Calculated properties

Calculations on orthorhombic Sc₂CoAuGa₄ (space group Amm2) with r2SCAN yield a V/N of 16.4 A^3/atom. With PET-OMAD-S (machine-learned potential), we obtain for orthorhombic LaPdZn₂Si (space group Imm2) (remark: doubtful: it relaxed to a cell whose proportions differ from the given one's by over 8%) a V/N of 18.2 A^3/atom. Calculations on Ru2HfGe (space group Fm-3m) with r2SCAN yield a V/N of 15.0 A^3/atom. Calculations on rhombohedral CrMoO₃ (space group R-3) with r2SCAN+U yield a V/N of 10.8 A^3/atom.